First-principles data

ThN(100) [Fm-3m] on a Zn2V2O7(110) [C2/m] substrate was studied in r²SCAN+rVV10, where its shortest distance across equals 2.31 Å and its interface dipole equals -2.68 eV. CsHg2VCl8 [P-1] was studied in r²SCAN+rVV10, where its sizes of spin moments (with spin-orbit coupling, V) equals 1.69 μB. chlorine azide (N3Cl) [#36] (at 8 GPa) was studied in G0W0+BSE, where its binding energy of the lowest direct exciton equals 2.009 eV. A (110) slab of Cs2Ga2As2O [#12] (3.8 Å film) was studied in HISS+SOC, where its surface electron affinity equals 1.40 eV. BaMgPt2Ga [I-4m2] was studied in DFT-r2SCAN, where its quadrupole coupling size (Mg) equals 2.90 MHz and its highest NQR line (Mg) equals 0.870 MHz. Cu4FeS4 [#121] was studied in DFT-r2SCAN, where its shear modulus equals 34.9 GPa, its Young's modulus equals 92.1 GPa, its Poisson ratio equals 0.32, its density equals 4.86 g/cm³, its hydrostatic bulk modulus equals 85.4 GPa and its universal anisotropy index equals 0.31. Within DFT-r2SCAN, Sr2LaBiO6 [R-3] is found to have an elastic constant (C11) of 204 GPa, an elastic constant (C12) of 95.2 GPa, an elastic constant (C13) of 62.9 GPa, an elastic constant (C33) of 154 GPa, an elastic constant (C44) of 44.8 GPa and an elastic constant (C14) of -13.2 GPa. Within DFT-r2SCAN, a (211) slab of MnAuSn [#216] is found to have a surface energy of 1.06 J/m2. Within DFT-HSE06, LiRuF6 [#149] (-1.2% biaxial strain in the (0001) plane) is found to have a lowest optical phonon at the zone centre (negative if imaginary) of 120.8 cm⁻¹. KPb2YBr8 [#10] was studied in r²SCAN+rVV10, where its electrons per atom (filled shells, Br 4p) equals 5.5 and its band centre from the valence band top (filled shells, Br 4p) equals -1.53 eV. Within r²SCAN+rVV10, Cs8O3Cl2 [#12] is found to have an electron mass (at 27° from the normal to the ab plane) of 0.50 m_e and an electron mass (across that direction) of 0.46 m_e. MgIn2Te4 [I-4] was studied in r²SCAN+rVV10, where its electron mass (in the ab plane) equals 0.19 m_e and its electron mass (along c) equals 0.28 m_e.